| formula | space group | case | method | remark | result |
|---|---|---|---|---|---|
| CaInGaBi | Pmmm | - | r²SCAN+rVV10 | - | B0 44 GPa |
| Hf3O3N2 | Cm | N vacancy, site 2a at 0.82 0 0.06 | HSE06 hybrid DFT | further charges may be stable | triple donor level (+3/+2) above Ev 1.75 eV; triple donor level (+3/+2) below Ec 2.79 eV; double donor level (+2/+1) above Ev 2.44 eV; double donor level (+2/+1) below Ec 2.11 eV; donor level (+1/0) above Ev 3.97 eV; donor ionization energy (+1/0) 0.57 eV |
| kesterite-type Ag₂ZnGeSe₄ | - | electron carriers | HSE06+SOC | - | maximum S²σ/τ at 900 K for abs(S) ≥ 100 μV/K 6.7 ×10¹⁰ W/(m K² s) |
| sodium hexafluoroaluminate (Na₃AlF₆) | Immm | electron carriers | r²SCAN+SOC | - | maximum S²σ/τ at 300 K 3.2 ×10¹⁰ W/(m K² s); maximum S²σ/τ at 600 K 9.0 ×10¹⁰ W/(m K² s); maximum S²σ/τ at 900 K 16 ×10¹⁰ W/(m K² s) |
| orthorhombic antimony trisulfide | - | - | OFR2 | without LO-TO splitting | highest Γ-point phonon frequency 335 cm-1 |
| MgTa3Ru4 | Pmmm | - | r2SCAN meta-GGA | - | interband part of Im ε(ω) at a photon energy of 3 eV 26; interband part of Im ε(ω) at a photon energy of 5 eV 14 |
| Cu7Te4 | P-3m1 | - | r2SCAN meta-GGA | - | dNN(Cu–Cu) 2.52 Å; shortest Cu–Te bond length 2.56 Å |
| Pd2Zn3 | P-3m1 | - | MACE-MPA-0 (machine-learned potential) | - | atomic volume 16.6 Å3/atom |
| Mn2RuSn | I-4m2 | (101) surface, ending in Mn over Ru | r2SCAN meta-GGA | - | work function Φ 3.68 eV |
| Ba₅Ge₃F | I4/mcm | - | r2SCAN meta-GGA | - | average atomic basin volume of barium from Bader analysis 30.8 Å³; average atomic basin volume of germanium from Bader analysis 43.8 Å³; average atomic basin volume of fluorine from Bader analysis 16.2 Å³ |
| Mn₂GeC | P6₃/mmc | j: 0.55, double counting: fixed, bands: pbesol, kelvin: 600 | PBEsol+DMFT at 600 K with J = 0.55 eV and a fixed double counting | - | smaller of the magnetic-ion shares of the valence and conduction band edge states in DMFT, taken as 0 when no gap exists or a wide band sets it 0.00 % |
| B19 TiPd | - | substitutional cobalt on the palladium site, doped with 6.25% cobalt | r2SCAN meta-GGA | - | cell parameter a 4.538 Å; cell length b 2.778 Å; c-axis lattice parameter 4.850 Å; mean dopant-site bond length (CN = 12) 2.721 Å; volume change per atom -0.982 % |
| Mn10FeCo | Cmmm | 2 + 2 superlattice | DFT (PBEsol) | doubtful | atomic volume 10.6 Å3/atom |
| ordered ZrTe₀.₇₅Se₀.₂₅ | I4mm | - | SevenNet-l3i5 (machine-learned potential) | - | G_VRH 19.60 GPa; Young's modulus (Voigt–Reuss–Hill average) 49.21 GPa; maximum zone-centre phonon frequency ω_max of the modelled cell 185.2 cm-1; mixing energy relative to ZrSe and ZrTe in the P4/nmm structure -3.767 meV per atom; ν_VRH 0.255; polycrystalline longitudinal elastic wave velocity vl 3.028 km/s |
| BaMg₃TiN₄ | Cm | - | r2SCAN meta-GGA | - | B0 114 GPa |
| RbGeB₃O₇ | Pna2₁ | - | r2SCAN meta-GGA | - | frequency ω of the strongest infrared-active mode 1222 cm-1; band strength A of the most intense IR absorption 2329 km/mol; total integrated IR intensity 9005 km/mol; wavenumber of the highest-lying longitudinal polar phonon 1525 cm-1 |